{"formula": "CoN2", "sg": "No. 205", "xc": "DFT (r2SCAN)", "conventional cell volume (Z = 4) [Å³]": 92.64, "volume per atom [Å³]": 7.720}
{"formula": "TaVIr2O8", "sg": "No. 71", "xc": "HISS", "conventional cell volume [Å³]": 253.9, "number of atoms in the cell": 24}